AM05 run on rhombohedral Sc₃InO₆ (R-3) (remark: doubtful) finished: harmonic mean of the directional hole effective masses = 2.513 m0
HSE06 run on rhombohedral PbReF₆ (R-3m) (remark: doubtful) finished: harmonic mean of the directional hole effective masses = 3.027 m0
HSE06 run on monoclinic Mg₂Cd₄S₄TeSe (Cm) finished: harmonic mean of the directional hole effective masses = 0.461 m0
r2SCAN+D3(BJ)+SOC run on HgP2 (Pna21) finished: harmonic mean of the directional hole effective masses = 0.439 m0
HSE06 run on TlNbOF4 (C2) (remark: doubtful) finished: harmonic mean of the directional hole effective masses = 1.504 m0
r2SCAN run on tetragonal NaYSn₂O₆ (P4/mmm) finished: harmonic mean of the directional hole effective masses = 1.621 m0
PBEsol run on orthorhombic Mg₂MnSe₃ (Imm2), P = 1 GPa (remark: doubtful) finished: harmonic mean of the directional hole effective masses = 0.442 m0
PBEsol run on monoclinic Ca₂LaYCu₂Se₆ (Pm) (remark: doubtful) finished: harmonic mean of the directional hole effective masses = 0.897 m0
LDA run on In3GaSe4 (P3m1), -1.6% uniaxial strain along [11-20] finished: harmonic mean of the directional hole effective masses = 0.119 m0
vdW-DF2 run on cubic Ca₃GeO₅ (P-43m), ε_biax = -1.5% in the (001) plane (remark: doubtful) finished: harmonic mean of the directional hole effective masses = 2.090 m0
PBEsol run on rhombohedral CaBi₂SnO₆ (R3) (remark: doubtful) finished: harmonic mean of the directional hole effective masses = 8.677 m0
PBEsol run on tetragonal Na₃NbO₈ (I-42m) (remark: doubtful) finished: harmonic mean of the directional hole effective masses = 5.028 m0
LDA run on rhombohedral Ca₂GeI₆ (R-3m) (remark: doubtful) finished: harmonic mean of the directional hole effective masses = 1.647 m0
MS0 run on tetragonal CsNaI₂ (P4/nmm) finished: harmonic mean of the directional hole effective masses = 0.999 m0
r2SCAN+D4 run on triclinic C₁₂H₁₀CuN₁₂ (P-1) finished: harmonic mean of the directional hole effective masses = 3.404 m0, maximum local spin moment = 0.679 μ_B
PBEsol run on cubic Li₇AgO₄ (P-43m) finished: harmonic mean of the directional hole effective masses = 1.810 m0, ω_max(Γ) of the simulation cell = 626.5 cm⁻¹
WC run on ScBiO3 (C2/m) finished: harmonic mean of the directional hole effective masses = 2.058 m0
r2SCAN+D3(BJ) run on C6H12N2S4 (P-1), at 4 GPa finished: harmonic mean of the directional hole effective masses = 1.349 m0
r2SCAN run on ZrTiO4 (Pmmm) finished: harmonic mean of the directional hole effective masses = 2.207 m0
r2SCAN run on Mg2ZnCdSSe3 (Cm) finished: harmonic mean of the directional hole effective masses = 0.482 m0
HSE06+D3 run on monoclinic AsCl₅ (C2/m), P = 2 GPa (remark: doubtful) finished: harmonic mean of the directional hole effective masses = 1.443 m0
optB88-vdW run on orthorhombic CsLuCdSe₃ (Cmcm), using the CsLuCdTe₃ cell parameters finished: harmonic mean of the directional hole effective masses = 0.944 m0
AK13 run on tetragonal Ba₄SrO₅ (I4/m) finished: harmonic mean of the directional hole effective masses = 1.116 m0
LDA run on CaHgO2 (P63/mmc) finished: harmonic mean of the directional hole effective masses = 1.149 m0